First-principles data

1. Ag6Zn2Al [C2/c]: DFT (r2SCAN) Bader volume averaged over Ag sites 18.2 Å³, Bader volume averaged over Zn sites 13.6 Å³, Bader volume averaged over Al sites 11.0 Å³
2. C₃₀H₂₂Cl₂N₂O₄Pt [P1̄, triclinic]: r2SCAN+rVV10 Bader volume averaged over N sites 11.0 Å³, Bader volume averaged over H sites 5.8 Å³, Bader volume averaged over Pt sites 21.5 Å³, Bader volume averaged over C sites 10.6 Å³, Bader volume averaged over O sites 15.7 Å³, Bader volume averaged over Cl sites 31.0 Å³
3. rubidium lead cobalt bromide (RbPbCo₂Br₈) [R3̄, rhombohedral]: r2SCAN+U+rVV10 Bader volume averaged over Rb sites 31.0 Å³, Bader volume averaged over Pb sites 23.2 Å³, Bader volume averaged over Co sites 13.7 Å³, Bader volume averaged over Br sites 37.2 Å³
4. Li2(OH)I [Pnma]: DFT (r2SCAN) Bader volume averaged over Li sites 3.6 Å³, Bader volume averaged over O sites 21.9 Å³, Bader volume averaged over H sites 3.1 Å³, Bader volume averaged over I sites 61.3 Å³
5. Y-Ni-Au-Sn compound Y₂Ni₃AuSn₄ [P4̄m2, tetragonal]: DFT (r2SCAN) Bader volume averaged over Y sites 17.0 Å³, Bader volume averaged over Ni sites 16.9 Å³, Bader volume averaged over Au sites 24.3 Å³, Bader volume averaged over Sn sites 22.7 Å³
6. V4Mo2O13 [P1]: r2SCAN+U Bader volume averaged over V sites 7.9 Å³, Bader volume averaged over Mo sites 10.7 Å³, Bader volume averaged over O sites 14.1 Å³
7. Ra₂PCl [R3̄m, rhombohedral]: r2SCAN+rVV10 Bader volume averaged over Ra sites 34.9 Å³, Bader volume averaged over P sites 44.9 Å³, Bader volume averaged over Cl sites 37.7 Å³
8. Sc3PtCu2In3 [P-62m]: DFT (r2SCAN) Bader volume averaged over Sc sites 12.1 Å³, Bader volume averaged over Pt sites 24.4 Å³, Bader volume averaged over Cu sites 21.8 Å³, Bader volume averaged over In sites 22.4 Å³
9. lanthanum titanium oxide (LaTiO₃) [R3̄c, rhombohedral]: r2SCAN+U Bader volume averaged over La sites 17.8 Å³, Bader volume averaged over Ti sites 7.8 Å³, Bader volume averaged over O sites 12.4 Å³
10. CuSn₂TeS₃ [R3̄m, rhombohedral]: r2SCAN+rVV10 Bader volume averaged over Cu sites 14.4 Å³, Bader volume averaged over Sn sites 18.0 Å³, Bader volume averaged over Te sites 40.2 Å³, Bader volume averaged over S sites 26.0 Å³
11. Sc-Ru-Al compound Sc₄RuAl₃ [P4/mmm, tetragonal]: DFT (r2SCAN) Bader volume averaged over Sc sites 11.8 Å³, Bader volume averaged over Ru sites 25.1 Å³, Bader volume averaged over Al sites 25.3 Å³
12. thallium vanadium fluoride (Tl₂VF₆) [C2/m, monoclinic]: r2SCAN+U Bader volume averaged over Tl sites 26.6 Å³, Bader volume averaged over V sites 6.5 Å³, Bader volume averaged over F sites 13.9 Å³
13. hafnium zirconium oxide (HfZr₃O₈) [P1, triclinic]: DFT (r2SCAN) Bader volume averaged over Hf sites 9.8 Å³, Bader volume averaged over Zr sites 9.9 Å³, Bader volume averaged over O sites 12.0 Å³
14. Sc4CoRh2Ga [R-3m]: DFT (r2SCAN) Bader volume averaged over Sc sites 10.7 Å³, Bader volume averaged over Co sites 19.5 Å³, Bader volume averaged over Rh sites 25.8 Å³, Bader volume averaged over Ga sites 21.9 Å³
15. Ba₂OS [R3̄m, rhombohedral]: r2SCAN+rVV10 Bader volume averaged over Ba sites 26.1 Å³, Bader volume averaged over O sites 19.2 Å³, Bader volume averaged over S sites 33.3 Å³
16. Ti-Ta-Sn compound Ti₆TaSn [Amm2, orthorhombic]: DFT (r2SCAN) Bader volume averaged over Ti sites 14.1 Å³, Bader volume averaged over Ta sites 29.6 Å³, Bader volume averaged over Sn sites 27.7 Å³
17. BaCa2YPd [P4/mmm]: DFT (r2SCAN) Bader volume averaged over Ba sites 43.5 Å³, Bader volume averaged over Ca sites 20.2 Å³, Bader volume averaged over Y sites 44.1 Å³, Bader volume averaged over Pd sites 59.8 Å³
18. Sr-Sn-Bi compound Sr₂Sn₃Bi₃ [P6̄2m, hexagonal]: r2SCAN+rVV10 Bader volume averaged over Sr sites 21.1 Å³, Bader volume averaged over Sn sites 30.1 Å³, Bader volume averaged over Bi sites 42.5 Å³
19. KPu(SO₄)₂ [P1̄, triclinic]: r2SCAN+U Bader volume averaged over K sites 18.0 Å³, Bader volume averaged over Pu sites 18.0 Å³, Bader volume averaged over S sites 3.4 Å³, Bader volume averaged over O sites 14.4 Å³
20. La₂FeCoGe₂C [Cm, monoclinic]: DFT (r2SCAN) Bader volume averaged over La sites 21.9 Å³, Bader volume averaged over Fe sites 13.5 Å³, Bader volume averaged over Co sites 14.1 Å³, Bader volume averaged over Ge sites 23.3 Å³, Bader volume averaged over C sites 13.5 Å³
21. C₁₂H₈BrFO [Cc, monoclinic]: r2SCAN+rVV10 Bader volume averaged over C sites 10.6 Å³, Bader volume averaged over H sites 6.5 Å³, Bader volume averaged over O sites 14.1 Å³, Bader volume averaged over Br sites 34.3 Å³, Bader volume averaged over F sites 16.2 Å³
22. Rb-K-Bi compound RbK₂Bi [P6̄m2, hexagonal]: r2SCAN+rVV10 Bader volume averaged over Rb sites 36.1 Å³, Bader volume averaged over K sites 28.9 Å³, Bader volume averaged over Bi sites 87.5 Å³
23. HfRhSn [F-43m]: DFT (r2SCAN) Bader volume averaged over Hf sites 15.2 Å³, Bader volume averaged over Rh sites 23.6 Å³, Bader volume averaged over Sn sites 23.8 Å³
24. cesium lutetium sulfide (CsLuS₂) [R3̄m, rhombohedral]: r2SCAN+rVV10 Bader volume averaged over Cs sites 33.7 Å³, Bader volume averaged over Lu sites 14.0 Å³, Bader volume averaged over S sites 30.7 Å³
25. Zr₂As₃Se [P4mm, tetragonal]: DFT (r2SCAN) Bader volume averaged over Zr sites 13.7 Å³, Bader volume averaged over As sites 21.7 Å³, Bader volume averaged over Se sites 24.6 Å³
26. lanthanum indium silicide (La₁₂InSi₆) [Im3̄, cubic]: DFT (r2SCAN) Bader volume averaged over La sites 29.6 Å³, Bader volume averaged over In sites 50.6 Å³, Bader volume averaged over Si sites 29.1 Å³
27. Ti-Au-In compound TiAu₆In₂ [C2/m, monoclinic]: DFT (r2SCAN) Bader volume averaged over Ti sites 10.5 Å³, Bader volume averaged over Au sites 20.7 Å³, Bader volume averaged over In sites 15.8 Å³
28. Cs₃SbTe₄ [I4̄3m, cubic]: r2SCAN+rVV10 Bader volume averaged over Cs sites 40.8 Å³, Bader volume averaged over Sb sites 28.6 Å³, Bader volume averaged over Te sites 55.2 Å³
29. YZnAl3 [I4mm]: DFT (r2SCAN) Bader volume averaged over Y sites 17.1 Å³, Bader volume averaged over Zn sites 26.7 Å³, Bader volume averaged over Al sites 16.8 Å³
30. La-Ru-Ir-Ga compound LaRuIr₂Ga₄ [R3̄m, rhombohedral]: DFT (r2SCAN) Bader volume averaged over La sites 22.7 Å³, Bader volume averaged over Ru sites 15.6 Å³, Bader volume averaged over Ir sites 22.7 Å³, Bader volume averaged over Ga sites 13.6 Å³
31. Zr-Nb compound Zr₅Nb [Cmmm, orthorhombic]: DFT (r2SCAN) Bader volume averaged over Zr sites 21.7 Å³, Bader volume averaged over Nb sites 25.5 Å³
32. Zr-In-Al compound Zr₄In₅Al₂ [P2/m, monoclinic]: DFT (r2SCAN) Bader volume averaged over Zr sites 17.7 Å³, Bader volume averaged over In sites 25.0 Å³, Bader volume averaged over Al sites 18.8 Å³